Computed values

Sc2MgHfN [P4/mmm, No. 123]
functional: DFT-r2SCAN
worst-axis resistivity scaling figure of merit ρ_0 × λ: 23.6 ×10⁻¹⁶ Ω m²

Cu7Si [Fm-3m], +1% uniaxial strain along [110]
functional: DFT-r2SCAN
lowest Γ-point phonon frequency excluding acoustic modes (imaginary reported as negative): 82.76 cm⁻¹

Zr2V3Mn [R-3m, No. 166]
functional: DFT-r2SCAN
mean atomic volume: 16.7 Å³ per atom

Cs2Rb3H5 [C2/m, No. 12]
functional: r²SCAN+rVV10
hole band mass in a direction inclined at 17° to [001]: 0.89 m0
m_h* (17° from a*): 1.4 m0
m_h* (∥ b): 2.9 m0

SrAlH4I [C2/m, No. 12]
functional: DFT-r2SCAN
n(Al 3p) per atom summed over filled states: 1.8
DOS-weighted average of E − E_VBM over occupied Al 3p states: -2.44 eV
n(H 1s) per atom summed over filled states: 1.3
DOS-weighted average of E − E_VBM over occupied H 1s states: -2.62 eV
n(I 5p) per atom summed over filled states: 5.7
DOS-weighted average of E − E_VBM over occupied I 5p states: -1.04 eV

high-pressure clinoenstatite (MgSiO3) [C2/c], at 300 K
functional: DFT-r2SCAN
50% thermal conductivity accumulation frequency: 115 cm⁻¹
90% thermal conductivity accumulation frequency: 323 cm⁻¹

AgHgSbSe2 [P21/m, No. 11]
functional: DFT-PBEsol
mean atomic volume: 27.3 Å³ per atom

Y3Ir8B6 [Fmmm, No. 69]
functional: DFT-r2SCAN
interband ε_2 averaged over 800–2500 nm: 23

Co4Al11 [P-1]
functional: DFT-r2SCAN
stiffness coefficient c11: 269 GPa
stiffness coefficient c12: 75.0 GPa
stiffness coefficient c13: 92.2 GPa
stiffness coefficient c22: 234 GPa
stiffness coefficient c23: 91.7 GPa
stiffness coefficient c33: 222 GPa

Cu10MgO2(PO4)6 [P-1, No. 2]
functional: DFT-r2SCAN
NN P–O separation: 1.50 Å
NN Cu–O separation: 1.85 Å
NN Mg–O separation: 2.00 Å

Pb4CdTe5 [C2/m, No. 12]
functional: DFT-r2SCAN
mean atomic volume: 33.5 Å³ per atom

NaGaTeO5 [C2/c]
functional: r²SCAN + SOC
spin-orbit-induced spin splitting in the valence band: 0.00 meV
spin-splitting coefficient α_VB: 0.00 eV Å
CB spin splitting: 0.00 meV
CB spin-splitting coefficient α: 0.00 eV Å